{"compound": "Ta2Ni7", "space_group": "C2/m, #12", "method": "r²SCAN", "reflectance (λ = 450 nm) [%]": 60, "reflectance (λ = 550 nm) [%]": 57, "reflectance (λ = 633 nm) [%]": 62, "reflectance (λ = 650 nm) [%]": 63}